First-principles data

Calculations on RhPd2Sn4 (C2/m) with DFT (r2SCAN) yield a N(E<sub>F</sub>) including spin-orbit coupling of 0.33 per eV per atom.

With DFT (r2SCAN), we obtain for Au1 Ca1 Ga3 (I4mm) a N(E<sub>F</sub>) including spin-orbit coupling of 0.33 per eV per atom.

With DFT (r2SCAN), we obtain for Hf4MnZn3 (P4/mmm) a N(E<sub>F</sub>) including spin-orbit coupling of 0.36 per eV per atom and a cohesive energy with SOC of 4.18 eV atom⁻¹.

Calculations on Hf4 Rh1 Zn1 (P4/mmm) with DFT (r2SCAN) yield a N(E<sub>F</sub>) including spin-orbit coupling of 0.55 per eV per atom and a cohesive energy with SOC of 5.57 eV atom⁻¹.